DFT results

Ir1 Sc2 Zn1 [Fm-3m] was studied in r2SCAN, where its color coordinate L* equals 65, its CIELAB a* equals 7, its b* (CIELAB color) equals -3 and its colour coordinate C* (CIELAB) equals 8.

Within r2SCAN, Ta4 Ti2 W3 [P-3m1] is found to have a color coordinate L* of 74, a CIELAB a* of 1, a b* (CIELAB color) of 1 and a colour coordinate C* (CIELAB) of 1.

Within r2SCAN, Al1 H4 Th2 [I4/mcm] is found to have a color coordinate L* of 81, a CIELAB a* of -2, a b* (CIELAB color) of 6 and a colour coordinate C* (CIELAB) of 6.

V2WRu [P4/mmm] was studied in r2SCAN, where its color coordinate L* equals 82, its CIELAB a* equals 0.00, its b* (CIELAB color) equals -1 and its colour coordinate C* (CIELAB) equals 1.

Within r2SCAN, Ga2 In1 Pd7 [I4/mmm] is found to have a color coordinate L* of 82, a CIELAB a* of -1, a b* (CIELAB color) of 6 and a colour coordinate C* (CIELAB) of 6.

Ba2 Ge1 Pt1 [R3m] was studied in r2SCAN+rVV10, where its color coordinate L* equals 73, its CIELAB a* equals 8, its b* (CIELAB color) equals 13 and its colour coordinate C* (CIELAB) equals 15.

Within r2SCAN, Ga1 Hf2 Zn1 [Amm2] is found to have a color coordinate L* of 71, a CIELAB a* of 0.00, a b* (CIELAB color) of 6 and a colour coordinate C* (CIELAB) of 6.

Within r2SCAN, Au1 Nb4 Ta1 [P2/m] is found to have a color coordinate L* of 83, a CIELAB a* of 0.00, a b* (CIELAB color) of 5 and a colour coordinate C* (CIELAB) of 5.

Within r2SCAN, Pt5 Ru1 Sc6 [Cmmm] is found to have a color coordinate L* of 74, a CIELAB a* of 5, a b* (CIELAB color) of 21 and a colour coordinate C* (CIELAB) of 21.

Ca1 Cu2 Ni1 [R-3m] was studied in r2SCAN, where its color coordinate L* equals 81, its CIELAB a* equals -1, its b* (CIELAB color) equals 2 and its colour coordinate C* (CIELAB) equals 2.

Within r2SCAN, Sc4MgPdGa2 [R-3m] is found to have a color coordinate L* of 77, a CIELAB a* of 2, a b* (CIELAB color) of 3 and a colour coordinate C* (CIELAB) of 4.

Within r2SCAN, YRuRh2Ga4 [R-3m] is found to have a color coordinate L* of 76, a CIELAB a* of 3, a b* (CIELAB color) of 1 and a colour coordinate C* (CIELAB) of 3.